Q: What does HSE06+SOC give for mobile electrons in LiSr3TaO6 (R-3c)?
A: The absolute Seebeck coefficient S(T = 900 K) at doping level N = 1e+18 cm⁻³ is -748 μV K⁻¹, the absolute Seebeck coefficient S(T = 900 K) at doping level N = 1e+19 cm⁻³ is -550 μV K⁻¹, the absolute Seebeck coefficient S(T = 900 K) at doping level N = 1e+20 cm⁻³ is -352 μV K⁻¹ and the absolute Seebeck coefficient S(T = 900 K) at doping level N = 1e+21 cm⁻³ is -155 μV K⁻¹.

Task: estimate the r²SCAN+rVV10 result for antifluorite Rh2P(100) on an orthorhombic Sb2Se3(100) substrate (remark: this method failed a lab check: work of separation).
Answer: work of separation 2.82 J/m²

Task: estimate the r²SCAN+rVV10 result for tetragonal LaCuOS(001) on a cubic Hg3S2Cl2(100) substrate.
Answer: work of separation 0.83 J/m², minimum atom–atom distance between film and substrate 2.25 Å and interface dipole potential step ΔV -0.83 eV

Task: estimate the r2SCAN meta-GGA result for SrCuCrS3 (P21/m) (T/K = 300).
Answer: median heat-carrier speed in the most thermally conductive direction 2.0 km/s and median relaxation time τ of the heat carriers in the direction of maximum thermal conductivity 7.6 ps